compound & space group & theory & remark & formation energy [eV/atom] & experiment \\
\hline
Pb₃O₄ & Pbam & DFT-r2SCAN & - & -1.2 & Pb3O4 (red lead, P42/mbc): formation enthalpy = -171.7 kcal/mol, or -1.064 eV/atom (298 K) \\
La2PdZn3 & Fmmm & DFT-r2SCAN & - & -0.5 & - \\
Sn₂Ge & C2/m & DFT-r2SCAN & - & 0.0 & - \\
Mg₃TiSe₅ & P2₁/m & r2SCAN+rVV10 & - & -1.4 & - \\
Ta₇Cr & Pmmm & MACE-MPA-0 (machine-learned potential) & - & 0.0 & - \\
Rb₂LaBiTe₄ & P2/m & WC & - & -1.0 & - \\
HfZr₄In & Cmmm & DFT-HSE06 & - & -0.1 & - \\
Tl₂GeS₃ & C2/m & r2SCAN+rVV10 & - & -0.5 & - \\
Ag₅IO₆ & R3̄c & vdW-DF3-opt2 & - & -0.3 & - \\
Ti5Te4 & I4/m & r2SCAN+rVV10 & - & -0.8 & - \\
NaMoIn2F6 & Fm-3m & DFT (LDA) & doubtful: it includes the strain energy of another functional's geometry & -2.2 & - \\
ReGaSi & P4/nmm & DFT-r2SCAN & - & -0.3 & - \\